Crystal	Space group	Case	Theory	Remark	Result
monoclinic GaBi2O5	C2/c, no. 15	-	r2SCAN	-	Drude plasma frequency 0.87 eV; v_F,rms 2.38 ×10⁵ m/s; resistivity–mean free path product (ρλ) 160 ×10⁻¹⁶ Ω m²; lowest plasma frequency ω_p 0.46 eV; max. plasma freq. 1.32 eV; best-axis ρλ 74.2 ×10⁻¹⁶ Ω m²
orthorhombic In4Zn4La3	Immm, no. 71	-	r2SCAN	-	formation energy -0.46 eV/atom
FeTaO4	P2/c	at 600 K	r2SCAN+U	-	phonon frequency below which 50% of the heat is carried 70 cm-1; phonon frequency below which 90% of the heat is carried 300 cm-1
rhombohedral AgInS2 (AIS)	R-3m, no. 166	Sn at the In position, in the growth that favours it most	r2SCAN with HSE06 band edges	further charges may be stable	E_f(q = +1, E_F = E_VBM) -0.59 eV
ZrPt6Zn	P4/mmm	-	r2SCAN	-	ε_2^inter(0.5 eV) 20; ε_2^inter(0.75 eV) 29; ε_2^inter(1 eV) 31; ε_2^inter(1.25 eV) 37; ε_2^inter(1.5 eV) 33; ε_2^inter(2 eV) 31
chalcopyrite ZnSnP2	I-42d	-3% uniaxial strain along [110]	PBEsol	-	E_strain 7.126 meV/atom; uniaxial stress (tension positive) -3.450 GPa
orthorhombic SnZnSe2	Pmn2_1, no. 31	-	r2SCAN+rVV10	-	formation energy -0.63 eV/atom
triclinic CoP3O9	P-1, no. 2	-	r2SCAN+U	-	energy above the convex hull 48 meV/atom; theoretical density 3.13 g/cm³
rhombohedral Ce3LiRb4Se8	R-3m, no. 166	-	r2SCAN+rVV10	-	d_NN(Ce–Se) 2.88 angstrom; d_NN(Li–Se) 2.96 angstrom; d_NN(Rb–Se) 3.40 angstrom
cubic Zr16N15	Im-3m, no. 229	-	r2SCAN	-	rigidity modulus 145 GPa; tensile modulus 365 GPa
tetragonal ordered PbSe0.75Te0.25	P4mm, no. 99	-	GW (G₀W₀@r2SCAN)	-	calculated band gap E_g 0.67 eV
orthorhombic Au3IrBa8	C222, no. 21	-	r2SCAN	-	Ba 5d partial density of states at the Fermi level per eV per Ba atom 0.53; Ir 5d partial density of states at the Fermi level per eV per Ir atom 0.072; Au 5d partial density of states at the Fermi level per eV per Au atom 0.014